Simulation summary

Q: What does DFT (r2SCAN) give for monoclinic LuMoO4 (lutetium molybdenum oxide) in C2/c?
A: The phonon mean free path at 50% cumulative lattice thermal conductivity at 300 K (BTE, r2SCAN) is 33.8 nm and the 4ph scattering rate Γ_4ph normalised by the total rate for heat-carrying modes at 300 K (BTE with r2SCAN force constants) is 4.0 %.

Task: estimate the DFT (r2SCAN) result for Ti5Al2CN2 in R-3m.
Answer: phonon mean free path at 50% cumulative lattice thermal conductivity at 300 K (BTE, r2SCAN) 44.4 nm and 4ph scattering rate Γ_4ph normalised by the total rate for heat-carrying modes at 300 K (BTE with r2SCAN force constants) 10.0 %

Q: What does DFT (r2SCAN) give for ZnRuO4 in P2/c?
A: The phonon mean free path at 50% cumulative lattice thermal conductivity at 300 K (BTE, r2SCAN) is 17.1 nm and the 4ph scattering rate Γ_4ph normalised by the total rate for heat-carrying modes at 300 K (BTE with r2SCAN force constants) is 7.0 %.